We ran dielectric-dependent PBE0 on amorphous Nb0.8Hf0.2O2.4 on GaN (remark: a learned potential made the glass) and found that its theoretical band-gap energy of the gate insulator is 5.139 eV.